Simulation summary

* KLaS2 in R-3m: r²SCAN+rVV10 shifted to the HSE06 gap onset of direct absorption at 1 per μm 3.78 eV, computed onset above band gap 0.30 eV, onset of direct absorption at 10 per μm 3.88 eV, direct absorption at 589 nm 0.00 per μm, efficiency of an ideal solar cell 0.5 μm thick by direct absorption 0.3 %
* Al2Ga4As3Sb3 in P3m1: PBEsol bulk modulus 60 GPa
* CdSiN2 in I-42d, -0.75% isotropic strain within the (001) plane: r2SCAN strain normal to the (001) plane 1.026 %
* InAl3Ga3P4Sb3 in Cm, -1.5% isotropic strain within the (001) plane: DSH computed smallest direct gap 0.932 eV
* CaPt3P in P4/nmm: r2SCAN percent change of axes for 1 percent of volume (a) 0.40, percent change of axes for 1 percent of volume (c) 0.20
* MoRu7 in P-6m2, absolute temperature 300 K: r2SCAN (remark: metallic, and in good metals electrons carry most of the heat; the lattice part leaves out scattering by electrons, so may be too high) electronic thermal conductivity by Wiedemann Franz at 300 K 56 W/(m K), lattice thermal conductivity (a) 25 W/(m K), lattice thermal conductivity (b) 25 W/(m K), lattice thermal conductivity (c) 34 W/(m K)
* Sr7Sn(BO3)6 in R-3, conduction electrons: r²SCAN + spin-orbit coupling highest power factor over relaxation time (300 K) 3.2 ×10¹⁰ W/(m K² s), highest power factor over relaxation time (600 K) 8.3 ×10¹⁰ W/(m K² s), highest power factor over relaxation time (900 K) 13 ×10¹⁰ W/(m K² s)
* MgIr3P2 in C2/m, 193Ir Mössbauer spectrum: r2SCAN mean isomer shift against Ir metal -0.44 mm/s
* AgZnPS4 in Pna21, Sr dopant on an Ag site, in the growth regime where the defect forms most readily: r²SCAN with HSE06 band edges formation energy with Fermi level at valence band top (charge +1) 0.39 eV, formation energy with Fermi level at valence band top (charge 0) 2.98 eV, formation energy with Fermi level at valence band top (charge -1) 5.28 eV
* Pnma ZrPtGe(101) on R-3m GaGeTe(0001): r²SCAN+rVV10 shortest distance across 2.93 Å, interface dipole -0.35 eV
* Sc11Mg9Rh4 in Cmmm: r2SCAN states at the Fermi level 0.79 per eV per atom
* GeW2O7 in P-1: r²SCAN+U+rVV10 net moment 0.10 μB/atom